monoclinic Ba₂PdCu (space group P2₁/m, No. 11) | DFT-r2SCAN | formation enthalpy -0.30 eV atom⁻¹
trigonal Sn₃P₂Se₆ (space group P3̄, No. 147) | r²SCAN+rVV10 | formation enthalpy -0.21 eV atom⁻¹
trigonal LaCu₂CmO₄ (space group P3̄m1, No. 164) | DFT-r2SCAN | formation enthalpy -2.41 eV atom⁻¹
orthorhombic Hf₂TaNbGe₂ (space group Immm, No. 71) | PET-MAD-S 1.6 (machine-learned potential) | formation enthalpy -0.65 eV atom⁻¹
hexagonal IrNi₃Si₂ (space group P6̄m2, No. 187) | DFT-r2SCAN | formation enthalpy -0.43 eV atom⁻¹
trigonal Y₃PdIn₂ (space group P3̄m1, No. 164) | r²SCAN+SOC | formation enthalpy -0.67 eV atom⁻¹
monoclinic RhPt₂B (space group Cm, No. 8) | DFT-r2SCAN | formation enthalpy -0.19 eV atom⁻¹
orthorhombic AlSbTeS₂ (space group Cmc2₁, No. 36) | optB88-vdW | formation enthalpy -0.57 eV atom⁻¹
tetragonal Ba₃Sc₂O₆ (space group I4/mmm, No. 139) | DFT-r2SCAN | formation enthalpy -3.33 eV atom⁻¹
monoclinic ordered MgTe₀.₅Se₂.₅ (space group C2/c, No. 15) | MACE-MPA-0 (machine-learned potential) | formation enthalpy -0.52 eV atom⁻¹
tetragonal CuHg₂AlSe₄ (space group I4̄2m, No. 121) | OFR2 (remark: doubtful: it includes the strain energy of another functional's geometry) | formation enthalpy -0.43 eV atom⁻¹
monoclinic Ag₄Si₂TeSe₅ (space group Cm, No. 8) | DFT-r2SCAN | formation enthalpy -0.27 eV atom⁻¹
Ba2MgZnAs4 (space group I-4m2) | r²SCAN+rVV10 | formation enthalpy -0.93 eV atom⁻¹
tetragonal Sr₂CuO₂Cl₂ (space group I4/mmm, No. 139) | BLYP | formation enthalpy -2.18 eV atom⁻¹
hexagonal Hf₅GaSb₃ (space group P6₃/mcm, No. 193) | DFT-r2SCAN | formation enthalpy -0.62 eV atom⁻¹
hexagonal Y₃AlVS₇ (space group P6₃, No. 173) | DFT-r2SCAN | formation enthalpy -2.00 eV atom⁻¹
cubic ScPdCdZn (space group F4̄3m, No. 216) | MACE-MPA-0 (machine-learned potential) | formation enthalpy -0.46 eV atom⁻¹
monoclinic InAl₅SbAs₅ (space group Pm, No. 6) | DFT-PBEsol | formation enthalpy -0.32 eV atom⁻¹
tetragonal TbScGe (space group I4/mmm, No. 139) | DFT-PBEsol | formation enthalpy -0.77 eV atom⁻¹
C20H16Cd2N10O16 (space group P-1) | r²SCAN+rVV10 | formation enthalpy -0.35 eV atom⁻¹
tetragonal CaNiRuB₂ (space group I4̄m2, No. 119) | DFT-r2SCAN | formation enthalpy -0.46 eV atom⁻¹
BaAu2 (space group P6/mmm) | DFT-r2SCAN | formation enthalpy -0.83 eV atom⁻¹
tetragonal Ta₈Co₃Si (space group P422, No. 89) | DFT (LDA) (remark: doubtful: it includes the strain energy of another functional's geometry) | formation enthalpy -0.35 eV atom⁻¹
triclinic Pb₄La₄Ti₇O₂₄ (space group P1, No. 1) | r²SCANh | formation enthalpy -3.09 eV atom⁻¹
rhombohedral Mn₃Fe₉Sn₈ (space group R3̄m, No. 166) | DFT-r2SCAN | formation enthalpy 0.05 eV atom⁻¹
orthorhombic Ga₂AlAsN₂ (space group C222₁, No. 20) | rev-vdW-DF2 | formation enthalpy -0.46 eV atom⁻¹
K3TlBr4 (space group I4/mmm) | r²SCAN+rVV10 | formation enthalpy -1.72 eV atom⁻¹
orthorhombic La₃PtBi (space group Cmcm, No. 63) | r²SCAN+rVV10 | formation enthalpy -1.00 eV atom⁻¹
monoclinic InSbS (space group C2/m, No. 12) | r²SCAN+rVV10 | formation enthalpy -0.43 eV atom⁻¹
orthorhombic KNa₂AlP₂ (space group Ibam, No. 72) | r²SCAN+rVV10 | formation enthalpy -0.61 eV atom⁻¹
SrAg2NpCl8 (space group P-1) | r²SCAN+rVV10 | formation enthalpy -1.82 eV atom⁻¹
V4AuSiC2 (space group P-6m2) | DFT-r2SCAN | formation enthalpy -0.50 eV atom⁻¹